| formula | symmetry | method | result |
|---|---|---|---|
| Sc6FeSb2 | P-62m | PBEsol | cell volume (9 atoms) 190.1 Å³ |
| (SF6)(F2) | P-1 | r2SCAN+rVV10 | cell volume (Z = 4) 466.2 Å³; volume per atom 12.95 Å³ |
| CaCO3 | P-62c | optB86b-vdW | cell volume (Z = 2) 125.3 Å³ |
| zinc-blende ZnSe | F-43m | PET-OMat-S (machine-learned potential) | cell volume 189.1 Å³; number of formula units Z 4; volume per atom 23.64 Å³ |